Computed values

formula & symmetry & functional & computed electronic band gap [eV] \\
\hline
BrLaO2Sr & Cmcm & HSE06 & 4.26 \\
AsB4P2Sb & P3m1 & HSE06 & 0.70 \\
Bi2Se4Y & R-3m & r²SCAN+D4 & 0.00 \\
Ba3Fe2O6 & P2_1/c & HSE06 & 4.45 \\
AlPdPt2 & P4/mbm & r²SCAN & 0.00 \\
In2Y6Zn & P-62m & r²SCAN & 0.00 \\
BiLaNa2STe3 & Pm & OFR2 & 1.67 \\
MgO4Tl2 & Fd-3m & HSE06 & 1.70 \\